Computed values

crystal; space group; method; result
SiGeO4; Pnc2; r2SCAN+D3(BJ)-ATM; "conventional cell volume 100.0 Å³; number of atoms in the cell 12"
ZnCd₄Se₅; R3m, no. 160; r2SCAN meta-GGA; volume of the unit cell (hexagonal axes, 30 atoms) 827.7 Å³
Sr₂CuO₂Br₂; I4/mmm, no. 139; r2SCAN+D4; "conventional cell volume (Z = 2) 277.1 Å³; volume per atom 19.79 Å³"
Zn2InSn2; I4/mmm; HSE06 hybrid DFT; "unit cell volume 239.5 Å³; number of atoms in the cell 10"
SnSiO4; P312; DFT (PBEsol); "cell volume 469.0 Å³; number of formula units Z 4"
BiSbTe₃; R3m, no. 160; r2SCAN+rVV10; "unit-cell volume (hexagonal axes) 510.0 Å³; number of formula units Z 3"
LaLuCl₂Br₄; C2, no. 5; optB88-vdW; "cell volume V 543.9 Å³; number of atoms in the cell 16; volume per atom 33.99 Å³"
V3Al; P4/mmm; DFT-LDA; "cell volume 52.66 Å³; number of formula units Z 1"